Task: estimate the PBEsol+DMFT result for an atomically thin sheet of nickel selenide (NiSe) in P-3m1 (1-layer).
Answer: linear specific heat coefficient γ 4.492 mJ/(mol K²)